Calculations on HgAg$_{2}$P$_{8}$ (No. 14) (temperature: 300, bands: hse06, carriers: holes, doping: 19) with AMSET without the carriers' screening of phonons (r2SCAN's bands fitted to HSE06's, with spin-orbit coupling) yield an AMSET-predicted Seebeck coefficient α at n$_{h}$ = 10¹⁹ cm⁻³ and T = 300 K of 269 μV/K, a (S²σ)_max for hole doping (AMSET, T = 300 K) of 6.1 μW/(cm K²), a peak thermoelectric power factor (PF) for holes along the most favorable axis calculated with AMSET at 300 K of 8.0 μW/(cm K²), an AMSET p-type PF_best/PF_worst at 300 K and the optimal doping for the best axis of 1.6 and a dimensionless figure of merit at 300 K, optimized over hole concentration, for an assumed phonon thermal conductivity of 0.16.